BaLa₂Sr₂Te₆Th (P4̄m2)
functional: r2SCAN+rVV10
magnetic moment: 0.00 μB/formula unit

KSr16Bi7Sc7IO48 (P-1)
functional: HSE06
magnetic moment: 0.00 μB/formula unit

BeGa₄MgMn₂Mo₃O₁₆ (P3m1)
functional: HSE06
magnetic moment: 0.00 μB/formula unit

KLiSn₂ (I4₁/acd)
functional: LDA
magnetic moment: 0.00 μB/formula unit

BaCd₂Pt₂ (I4/mmm)
functional: PBEsol
magnetic moment: 0.00 μB/formula unit

Ba₃FeO₈Ru (R3m)
functional: MS-B86bl
remark: another spin order may be lower
magnetic moment: 5.38 μB/formula unit

Ba₂Cd₉Li₈ (R3̄m)
functional: r²SCAN
magnetic moment: 0.92 μB/formula unit

CuTe₂V (P2₁/m)
functional: PBEsol
magnetic moment: 1.95 μB/formula unit